monoclinic CsAgFeCl$_6$ (space group C2) / r2SCAN+U+rVV10 / spacing between the uppermost valence band and the next one of like spin: 0.26 eV
Ag$_{0.125}$Cu$_{0.875}$AlS$_2$ (space group I$\bar{4}$2d), random substitutional alloy / HSE06 hybrid DFT / calculated E$_{gap}$: 3.10 eV
alpha-RuP4 (space group P21/c) / r2SCAN meta-GGA / compression modulus: 157 GPa
tetragonal In(001) on top of cubic AlP(110) / r2SCAN+rVV10 / d$_{min}$ (film–substrate): 2.62 Å / interface dipole Δ: -0.85 eV